DFT results

Within r2SCAN, BaBiPtO6 (space group P312) is found to have a rms displacement at 298 K (O, c) of 0.116 Å and a rms displacement at 298 K (O, perpendicular to c) of 0.112 Å.
Within r2SCAN, orthorhombic Ag4Sn4Sr3 (space group Immm, orthorhombic) is found to have a colour CIELAB (L*) of 73, a colour CIELAB (a*) of -1, a colour CIELAB (b*) of 5 and a colour CIELAB (C*) of 5.
hexagonal Cu3GeSc3Si2 (space group P-62m, hexagonal) was studied in r2SCAN, where its elastic constant (C11) equals 203 GPa, its elastic constant (C12) equals 56.6 GPa, its elastic constant (C13) equals 80.1 GPa, its elastic constant (C33) equals 215 GPa and its elastic constant (C44) equals 97.0 GPa.
tetragonal PuSbTe (space group P4/nmm, tetragonal) was studied in r2SCAN+rVV10, where its resistivity times mean free path along worst axis equals 693 ×10⁻¹⁶ Ω m².
orthorhombic Gd3O16V4Y (space group C222, orthorhombic) was studied in r2SCAN, where its bulk modulus equals 135 GPa.
orthorhombic Cu4Rh3Ti4 (space group Immm, orthorhombic) was studied in r2SCAN, where its resistivity times mean free path along worst axis equals 62.8 ×10⁻¹⁶ Ω m².
Within r2SCAN, La3Ga8 (space group Immm) is found to have a net magnetic moment of 0.00 μB/atom.
Within r2SCAN, CuGeC (space group P3) is found to have a formation energy of 0.07 eV/atom.
Within mBEEF, hexagonal AgCuSr (space group P-6m2, hexagonal) (remark: doubtful: it includes the strain energy of another functional's geometry) is found to have a formation energy of -0.22 eV/atom.
CrV16O41 (space group Pmm2) was studied in r2SCAN+U+rVV10, where its electron density of states mass equals 3.8 m_e, its effective density of conduction states at 300 K equals 1.9e+20 per cm³, its distance to the next conduction band of its spin equals 0.02 eV, its distance to the conduction bottom of the other spin equals 0.05 eV, its hole mass equals 13 m_e and its hole density of states mass equals 4.0 m_e.
C6H9NO6 (space group Cc) was studied in r2SCAN+rVV10, where its mean Bader basin volume (C) equals 6.2 Å³, its mean Bader basin volume (H) equals 4.1 Å³, its mean Bader basin volume (O) equals 16.4 Å³ and its mean Bader basin volume (N) equals 8.1 Å³.
Within HSE06, a (001)-oriented surface of chalcopyrite zinc tin diarsenide (space group I-42d, tetragonal) (a half layer of As termination above ZnSn, from the bulk band edges) is found to have a surface electron affinity of 4.47 eV.
A S vacancy (VS) in hexagonal Ag5KS3 (space group P-62c, hexagonal) (6h position, fractional coordinates 0.09, 0.87, 0.25) was studied in r2SCAN with HSE06 band edges (remark: further charges may be stable), where its emission width at 300 K (electron capture at charge +1) equals 0.28 eV.
Within HSE06+SOC, electrons as charge carriers in orthorhombic Ca2CdP2 (space group Cmc21, orthorhombic) is found to have a Seebeck coefficient at 300 K (doping 1e+18 per cm³) of -465 μV/K, a Seebeck coefficient at 300 K (doping 1e+19 per cm³) of -274 μV/K, a Seebeck coefficient at 300 K (doping 1e+20 per cm³) of -125 μV/K and a Seebeck coefficient at 300 K (doping 1e+21 per cm³) of -40 μV/K.
Within HSE06, a Ge atom occupying a Ga lattice site (GeGa) in tetragonal GaZn2 (space group I4/mmm, tetragonal) (1 out of 9) (remark: doubtful: the cells may differ in a second way, such as a distortion that only some of them made, so their differences needn't come from the stated change) is found to have a density of states within about 0.4 eV of the Fermi level of 0.235 states/eV per atom.
Within HSE06, PbZnO2 (space group Ima2) is found to have a calculated band gap of 3.17 eV.
A (011)-oriented surface of orthorhombic AlCTa3 (space group Cmcm, orthorhombic) was studied in r2SCAN, where its surface energy equals 2.77 J/m2.
Within r2SCAN and r2SCAN+rVV10, trigonal Mo2Se6W (space group P3m1, trigonal) (remark: signs depend on the cell's orientation) is found to have a Pockels coefficient (r33) of 0.14 pm/V, a Pockels coefficient (r22) of 0.13 pm/V, a Pockels coefficient (r51) of -0.03 pm/V and a Pockels coefficient (r13) of -0.02 pm/V.
CuAg (space group P-6m2) was studied in PBEsol, where its elastic Debye temperature equals 283.9 K.
6H-A Ba3NiO9Sb2 (calculated at 600 K) was studied in r2SCAN+U, where its frequency below which heat is carried in 100 nm grains (50%) equals 68 cm-1 and its frequency below which heat is carried in 100 nm grains (90%) equals 353 cm-1.
cubic In7Pt3 (space group Im-3m, cubic) was studied in r2SCAN, where its states at Fermi level with spin-orbit coupling equals 0.20 per eV per atom.
Within r2SCAN+U, Ca2FeIrO6 (space group C2/m) is found to have a mean Bader basin volume (Ca) of 11.6 Å³, a mean Bader basin volume (Fe) of 7.4 Å³, a mean Bader basin volume (Ir) of 11.0 Å³ and a mean Bader basin volume (O) of 12.2 Å³.
tetragonal Ga2NiRh4Zn (space group P4/mmm, tetragonal) was studied in r2SCAN, where its absorption of a small sphere in water (400 to 700 nm) equals 15 μm²/μm³ and its absorption of a small sphere in water (700 to 1350 nm) equals 4.3 μm²/μm³.
Within r2SCAN, orthorhombic F2RbTl (space group Pmc21, orthorhombic) is found to have an electron density of states mass of 0.88 m_e, an effective density of conduction states at 300 K of 2.1e+19 per cm³, a distance to the next conduction band of 0.03 eV, a hole mass of 0.77 m_e, a hole density of states mass of 1.3 m_e and an effective density of valence states at 300 K of 3.5e+19 per cm³.
rhombohedral NiO3Sc (space group R3c, rhombohedral) was studied in PBEsol, where its bulk modulus equals 183 GPa.
trigonal PdS8SrV2 (space group P-3, trigonal) was studied in r2SCAN, where its mean electron effective mass equals 0.75 m_e.
Within r2SCAN+rVV10, triclinic BrCl3Rb (space group P1, triclinic) is found to have an energy above hull of 14 meV/atom, a cohesive energy of 2.30 eV/atom and a density of 2.88 g/cm³.
A defect pair of an Al atom occupying a Ga lattice site and a Mn atom occupying a Ga lattice site (AlGa–MnGa) in alpha-gallium(III) nitride was studied in HSE06, where its transition level above valence band (+2/+1) equals 0.36 eV, its transition level below conduction band (+2/+1) equals 2.83 eV, its transition level above valence band (+1/0) equals 0.86 eV, its transition level below conduction band (+1/0) equals 2.34 eV, its transition level above valence band (0/-1) equals 1.60 eV and its transition level below conduction band (0/-1) equals 1.60 eV.
Within r2SCAN-L, hexagonal B2Cu3Y (space group P6/mmm, hexagonal) is found to have a volume of 12.0 Å³/atom.
Within r2SCAN+rVV10, LiBaLaCl6 (space group P-31c) is found to have an energy above hull of 112 meV/atom, a cohesive energy of 4.42 eV/atom and a density of 3.02 g/cm³.
Within r2SCAN+U, zinc blende cobalt monoxide (space group F-43m, cubic) (calculated at 300 K) is found to have a frequency below which heat is carried (50%) of 82 cm-1 and a frequency below which heat is carried (90%) of 152 cm-1.
Within r2SCAN, tetragonal F4K3Nb8O10 (space group P4mm, tetragonal) is found to have a plasma frequency along a of 2.53 eV, a plasma frequency along b of 2.53 eV and a plasma frequency along c of 0.03 eV.